Calculated properties

[PBE+U] K2Co2O3 (space group P21/c): unit cell volume (14 atoms) = 214.3 Å³
[r2SCAN+D4] Nd3GaC3 (space group Pmma): cell volume V = 278.6 Å³, number of formula units Z = 2
[r2SCAN+rVV10] C2H14N2O6P2 (space group P21/c): cell volume (Z = 2) = 447.2 Å³
[r2SCAN+rVV10] MoCo5 (space group P-62m) (remark: doubtful): cell volume V (Z = 1) = 67.25 Å³
[SevenNet-l3i5 (machine-learned potential)] Ag2GeS3 (space group Cmc21): conventional cell volume = 553.5 Å³, number of formula units Z = 4
[PBEsol] MoGeAs (space group P3212): cell volume V (Z = 3) = 138.2 Å³
[r2SCAN+rVV10] MnTiTe3 (space group R-3): conventional cell volume (hexagonal axes) = 789.9 Å³, number of formula units Z = 6
[PBEsol] α-strontium uranate: cell volume V (hexagonal axes, 18 atoms) = 242.2 Å³, volume per atom = 13.45 Å³
[PBEsol] Co2IrZn (space group P4/mmm): volume of the unit cell = 48.43 Å³, number of formula units Z = 1, volume per atom = 12.11 Å³
[r2SCAN+rVV10] Cs2NaCoCl6 (space group Fm-3m): unit-cell volume (Z = 4) = 1025 Å³
[LDA] Sc2SeTe2 (space group R-3m): volume of the unit cell (hexagonal axes) = 380.8 Å³, number of formula units Z = 3
[PBE] TiSi3O8 (space group C2/m): unit cell volume (24 atoms) = 210.1 Å³, volume per atom = 8.754 Å³
[PET-OMat-S (machine-learned potential)] Hf2ZrNiSi4 (space group Pm): volume of the unit cell (Z = 1) = 130.4 Å³
[PBEsol] PuZnGa (space group Imma): cell volume = 216.0 Å³, number of formula units Z = 4
[r²SCAN] PbReO4Cl (space group Pmn21): conventional cell volume = 243.9 Å³, number of formula units Z = 2
[r²SCAN] Sr2GdRuO6 (space group C2/m): volume of the unit cell (Z = 2) = 279.0 Å³
[optB86b-vdW] TiTaNi2Al2Si2 (space group Pmm2): volume of the conventional unit cell (Z = 1) = 110.7 Å³
[PET-MAD-S 1.6 (machine-learned potential)] C49 titanium disilicide (space group Cmcm): conventional cell volume = 169.5 Å³, number of atoms in the cell = 12, volume per atom = 14.12 Å³
[PBEsol] Pt (platinum): cell volume V (4 atoms) = 60.13 Å³
[r2SCAN+rVV10] CrVSe5 (space group P21/m): volume of the conventional unit cell = 290.6 Å³, number of formula units Z = 2
[r²SCAN] Ho2Cu4GaSi3 (space group P4mm): unit cell volume (10 atoms) = 156.7 Å³, volume per atom = 15.67 Å³
[BEEF-vdW] GeSn2Se2Te (space group P3m1): unit cell volume (Z = 1) = 180.4 Å³, volume per atom = 30.06 Å³
[HSE06] Cs4RhO4 (space group C2/m): unit cell volume (18 atoms) = 451.6 Å³
[SevenNet-0 (machine-learned potential)] SnHfO3 (space group R3m): volume of the unit cell (hexagonal axes) = 219.6 Å³, number of atoms in the cell = 15, volume per atom = 14.64 Å³